First-principles data

formula & symmetry & theory & remark & result \\
\hline
triclinic Mn$_{5}$O$_{9}$F & #1 & r2SCAN+U+rVV10 & - & volume of the conventional unit cell (15 atoms) 160.2 Å³ \\
trigonal CaGe$_{2}$ & #164 & PET-OMAD-S (machine-learned potential) & - & volume of the conventional unit cell (3 atoms) 67.41 Å³ \\
tetragonal W$_{3}$MoCu$_{2}$Ga$_{10}$ & #123 & PET-OMat-S (machine-learned potential) & - & volume of the conventional unit cell 240.2 Å³; number of atoms in the cell 16 \\
tetragonal Ti$_{2}$NbFe$_{2}$NiAs$_{3}$ & #119 & r²SCAN & - & volume of the conventional unit cell 265.7 Å³; number of atoms in the cell 18; volume per atom 14.76 Å³ \\
SrB4O7 & Pmn21 & revPBE+D3 & - & volume of the conventional unit cell (24 atoms) 203.3 Å³ \\
orthorhombic ZnVAlO$_{4}$ & #74 & HSE & - & volume of the conventional unit cell (Z = 4) 281.4 Å³ \\
trigonal PbAs$_{2}$O$_{6}$ & #162 & LAK & - & volume of the conventional unit cell (9 atoms) 117.0 Å³ \\
hexagonal Ni$_{5}$In & #189 & HSE & doubtful & volume of the conventional unit cell 74.97 Å³; number of atoms in the cell 6; volume per atom 12.49 Å³ \\
Ti4Mo & I4/m & GGA-PBEsol & - & volume of the conventional unit cell 162.2 Å³; number of atoms in the cell 10 \\
orthorhombic Sr$_{3}$Pd$_{4}$H$_{11}$ & #42 & r²SCAN & - & volume of the conventional unit cell 838.8 Å³; number of atoms in the cell 72 \\
tetragonal La$_{3}$Y$_{4}$ & #139 & r²SCAN & - & volume of the conventional unit cell 499.7 Å³; number of formula units Z 2; volume per atom 35.69 Å³ \\
tetragonal Tl$_{2}$FBr & #123 & LDA & - & volume of the conventional unit cell (4 atoms) 111.3 Å³ \\
tetragonal MgBeSi$_{2}$As$_{4}$ & #82 & LDA & - & volume of the conventional unit cell 329.0 Å³; number of atoms in the cell 16; volume per atom 20.56 Å³ \\
GeK2S4Zn & C2/c & HSE & - & volume of the conventional unit cell (Z = 4) 888.0 Å³ \\
vanadinite (Pb$_{5}$V$_{3}$O$_{12}$Cl) & - & r²SCAN & - & volume of the conventional unit cell 685.9 Å³; number of atoms in the cell 42 \\
monoclinic Hf$_{11}$Ti$_{35}$BeAl & #6 & r²SCAN & - & volume of the conventional unit cell (Z = 1) 877.0 Å³ \\